We ran r²SCAN+D3(BJ)-ATM on LuScV₂O₈ in I4̄ and found that its volume of the conventional unit cell (24 atoms) is 259.0 Å³ and its volume per atom is 10.79 Å³.

We ran PBE on Pr2Hf4O11 in C2 and found that its volume of the conventional unit cell is 442.3 Å³ and its number of atoms in the cell is 34.

When GeTiO₃ in P4mm is calculated with PBEsol, the volume of the conventional unit cell (Z = 1) is 61.87 Å³.

We ran r2SCAN on Nb₄C₃P in R3̄m and found that its volume of the conventional unit cell (hexagonal axes) is 300.0 Å³, its number of atoms in the cell is 24 and its volume per atom is 12.50 Å³.

We ran MACE-MPA-0 (machine-learned potential) on CaGa₂O₄ in Cmcm and found that its volume of the conventional unit cell is 301.2 Å³, its number of atoms in the cell is 28 and its volume per atom is 10.76 Å³.

When Cu₂TiAs₂ in P3̄m1 is calculated with r2SCAN, the volume of the conventional unit cell is 79.75 Å³ and the number of formula units Z is 1.

When Co₅Ni₃ in Cmmm is calculated with PBEsol, the volume of the conventional unit cell is 166.0 Å³ and the number of atoms in the cell is 16.

We ran HSE06 on ordered LiBa₀.₅Ca₀.₅Sb₀.₂₅As₀.₇₅ in Cm and found that its volume of the conventional unit cell (24 atoms) is 591.6 Å³ and its volume per atom is 24.65 Å³.

We ran BLYP on Ba3Be3AsP2H3 in R3 and found that its volume of the conventional unit cell (hexagonal axes, 36 atoms) is 679.8 Å³.

We ran vdW-DF3-opt2 on CsCl-type TlBr in Pm3̄m and found that its volume of the conventional unit cell (Z = 1) is 61.96 Å³.

When rhombohedral BiFeO₃ is calculated with r2SCAN, the volume of the conventional unit cell (hexagonal axes) is 373.4 Å³ and the number of atoms in the cell is 30.

We ran optB88-vdW on Hg3ZnS2Te2 in Pmm2 and found that its volume of the conventional unit cell (8 atoms) is 238.1 Å³ and its volume per atom is 29.77 Å³.

When BiSbTe3 in R3m is calculated with PBE+D3(BJ), the volume of the conventional unit cell (hexagonal axes, Z = 3) is 487.9 Å³ and the volume per atom is 32.53 Å³.

We ran PBE+U on Zn3CrAlO6 in R3m and found that its volume of the conventional unit cell (hexagonal axes, 33 atoms) is 369.6 Å³ and its volume per atom is 11.20 Å³.

When ordered Zr₀.₅Ti₀.₅W₂ in F4̄3m is calculated with LAK, the volume of the conventional unit cell (24 atoms) is 436.2 Å³ and the volume per atom is 18.18 Å³.

We ran PBEsol on LiCeSn₂ in Cmcm and found that its volume of the conventional unit cell is 374.2 Å³ and its number of atoms in the cell is 16.